{"compound": "BaSr2Tc3O9", "space_group": "P63/mmc", "method": "DFT-HSE06", "unit cell volume [Å³]": 387.9, "number of atoms in the cell": 30, "volume per atom [Å³]": 12.93}
{"compound": "cerium hexaboride", "space_group": "Pm3̄m", "method": "PBE+D3", "unit cell volume [Å³]": 68.11, "number of atoms in the cell": 7}
{"compound": "ScSI", "space_group": "Pmmn", "method": "DFT-PBEsol", "unit cell volume [Å³]": 176.2, "number of atoms in the cell": 6}
{"compound": "ZrSiO4", "space_group": "I-4m2", "method": "DFT-PBE", "unit cell volume (12 atoms) [Å³]": 140.3, "volume per atom [Å³]": 11.69}
{"compound": "BeHgZn₈Se₆Te₄", "space_group": "C2", "method": "DFT-r2SCAN", "unit cell volume [Å³]": 998.2, "number of atoms in the cell": 40, "volume per atom [Å³]": 24.95}
{"compound": "ZnAl2GeSb4", "space_group": "P2221", "method": "r2SCAN+rVV10", "unit cell volume [Å³]": 458.1, "number of atoms in the cell": 16}
{"compound": "Bi2S2Te", "space_group": "I41md", "method": "DFT-PBE", "unit cell volume (Z = 4) [Å³]": 727.4}
{"compound": "YNi₄ZnAl₂", "space_group": "R3̄m", "method": "DFT-r2SCAN", "unit cell volume (hexagonal axes) [Å³]": 341.0, "number of formula units Z": 3}
{"compound": "Sr₂CaZn", "space_group": "Imm2", "method": "DFT-r2SCAN", "unit cell volume [Å³]": 313.8, "number of atoms in the cell": 8}
{"compound": "tetragonal LaC2", "space_group": "I4/mmm", "method": "DFT-HSE06", "unit cell volume [Å³]": 101.7, "number of atoms in the cell": 6}
{"compound": "RbCoPuCl₆", "space_group": "C2", "method": "r2SCAN+U+rVV10", "unit cell volume [Å³]": 554.6, "number of formula units Z": 2, "volume per atom [Å³]": 30.81}
{"compound": "CaLa₄Si₃O₁₃", "space_group": "P6₃", "method": "DFT-r2SCAN", "unit cell volume [Å³]": 576.2, "number of formula units Z": 2}
{"compound": "NbTiGe₂", "space_group": "Cmmm", "method": "DFT (LDA)", "unit cell volume (Z = 2) [Å³]": 125.1, "volume per atom [Å³]": 15.64}
{"compound": "AlGaSnI6", "space_group": "R3", "method": "HSE06+D3", "unit cell volume (hexagonal axes) [Å³]": 1169, "number of formula units Z": 3, "volume per atom [Å³]": 43.31}
{"compound": "AlCu₇", "space_group": "P2/m", "method": "BEEF-vdW", "unit cell volume (8 atoms) [Å³]": 100.8}
{"compound": "Na₇TaO₆", "space_group": "R3", "method": "DFT-PBEsol", "unit cell volume (hexagonal axes) [Å³]": 546.7, "number of atoms in the cell": 42, "volume per atom [Å³]": 13.02}